r2SCAN predicts that TlAgHfS₃ in P2₁/m, No. 11 has an electrons per atom (filled shells, S 3p) of 4.7 and a band centre from the valence band top (filled shells, S 3p) of -2.71 eV.
r²SCAN+rVV10 predicts that SrSbAs in Cmm2, No. 35 has an electrons per atom (filled shells, As 4p) of 3.9 and a band centre from the Fermi level (filled shells, As 4p) of -2.88 eV.
r²SCAN+U gives Bi₂NiCrO₆ in P2₁/c, No. 14 an electrons per atom (filled shells, Bi 6s) of 1.8, a band centre from the Fermi level (filled shells, Bi 6s) of -8.73 eV, an electrons per atom (filled shells, Bi 6p) of 1.3, a band centre from the Fermi level (filled shells, Bi 6p) of -4.59 eV, an electrons per atom (filled shells, Ni 3d) of 8.2 and a band centre from the Fermi level (filled shells, Ni 3d) of -3.54 eV.
r²SCAN+rVV10 predicts that TlLaGeS₄ in P2₁/m, No. 11 has an electrons per atom (filled shells, Tl 6s) of 1.9, a band centre from the valence band top (filled shells, Tl 6s) of -3.68 eV, an electrons per atom (filled shells, Tl 6p) of 0.8, an electrons per atom (filled shells, La 5d) of 1.7, an electrons per atom (filled shells, La 4f) of 0.2 and a band centre from the valence band top (filled shells, La 4f) of -1.27 eV.
r²SCAN+U gives Ac₂FeCrO₆ in P4/mmm, No. 123 an electrons per atom (filled shells, Ac 5f) of 0.4, a band centre from the valence band top (filled shells, Ac 5f) of -3.17 eV, an electrons per atom (filled shells, O 2p) of 4.9 and a band centre from the valence band top (filled shells, O 2p) of -3.11 eV.
r2SCAN gives Ca₄MnN₄ in P1̄, No. 2 an electrons per atom (filled shells, Mn 3d) of 5.1, a band centre from the valence band top (filled shells, Mn 3d) of -3.52 eV, an electrons per atom (filled shells, N 2p) of 4.6 and a band centre from the valence band top (filled shells, N 2p) of -3.02 eV.
r²SCAN+rVV10 gives C₆H₁₂CaO₁₂S₂ in P1̄, No. 2 an electrons per atom (filled shells, H 1s) of 0.4, a band centre from the valence band top (filled shells, H 1s) of -7.17 eV, an electrons per atom (filled shells, C 2p) of 2.8, a band centre from the valence band top (filled shells, C 2p) of -5.01 eV, an electrons per atom (filled shells, O 2p) of 4.9 and a band centre from the valence band top (filled shells, O 2p) of -4.07 eV.
r2SCAN gives Sc3TaFe8 in P3m1 an electrons per atom (filled shells, Sc 3d) of 2.0, a band centre from the Fermi level (filled shells, Sc 3d) of -1.69 eV, an electrons per atom (filled shells, Ta 5d) of 4.0, a band centre from the Fermi level (filled shells, Ta 5d) of -2.32 eV, an electrons per atom (filled shells, Fe 3d) of 6.8 and a band centre from the Fermi level (filled shells, Fe 3d) of -2.29 eV.
r²SCAN+rVV10 predicts that Ba2AuAs2 in C2/m has an electrons per atom (filled shells, As 4p) of 4.4 and a band centre from the Fermi level (filled shells, As 4p) of -2.58 eV.
r2SCAN gives Mg₆AuSn in P4/mmm, No. 123 an electrons per atom (filled shells, Au 5d) of 9.8, a band centre from the Fermi level (filled shells, Au 5d) of -5.07 eV, an electrons per atom (filled shells, Sn 5s) of 1.8, a band centre from the Fermi level (filled shells, Sn 5s) of -7.55 eV, an electrons per atom (filled shells, Sn 5p) of 4.2 and a band centre from the Fermi level (filled shells, Sn 5p) of -2.77 eV.
r2SCAN predicts that RhAuSn₄ in Pbam, No. 55 has an electrons per atom (filled shells, Rh 4d) of 8.5, a band centre from the Fermi level (filled shells, Rh 4d) of -2.43 eV, an electrons per atom (filled shells, Au 5d) of 9.6, a band centre from the Fermi level (filled shells, Au 5d) of -5.32 eV, an electrons per atom (filled shells, Sn 5s) of 1.5 and a band centre from the Fermi level (filled shells, Sn 5s) of -7.23 eV.
r2SCAN predicts that FeTiTe in F-43m has an electrons per atom (filled shells, Te 5p) of 4.3 and a band centre from the valence band top (filled shells, Te 5p) of -4.79 eV.
r2SCAN predicts that Fe₂Ru₄GaAl in P4/mmm, No. 123 has an electrons per atom (filled shells, Ga 4p) of 2.3, a band centre from the Fermi level (filled shells, Ga 4p) of -3.80 eV, an electrons per atom (filled shells, Al 3p) of 2.2 and a band centre from the Fermi level (filled shells, Al 3p) of -3.69 eV.
r²SCAN+U predicts that CsGdCoO3 in Cmcm has an electrons per atom (filled shells, Cs 5p) of 5.9, a band centre from the valence band top (filled shells, Cs 5p) of -8.42 eV, an electrons per atom (filled shells, Gd 5d) of 1.3, a band centre from the valence band top (filled shells, Gd 5d) of -3.29 eV, an electrons per atom (filled shells, Gd 4f) of 7.1 and a band centre from the valence band top (filled shells, Gd 4f) of -3.08 eV.
r²SCAN+rVV10 gives Pb5Te4Se in I4/mmm an electrons per atom (filled shells, Pb 6s) of 1.9, a band centre from the valence band top (filled shells, Pb 6s) of -7.64 eV, an electrons per atom (filled shells, Pb 6p) of 1.8, an electrons per atom (filled shells, Te 5s) of 1.8, a band centre from the valence band top (filled shells, Te 5s) of -10.76 eV and an electrons per atom (filled shells, Te 5p) of 4.4.
r2SCAN predicts that La₂ScCu in P4mm, No. 99 has an electrons per atom (filled shells, La 5d) of 2.5, a band centre from the Fermi level (filled shells, La 5d) of -1.05 eV, an electrons per atom (filled shells, La 4f) of 0.1, a band centre from the Fermi level (filled shells, La 4f) of -0.70 eV, an electrons per atom (filled shells, Sc 3d) of 1.8 and a band centre from the Fermi level (filled shells, Sc 3d) of -1.25 eV.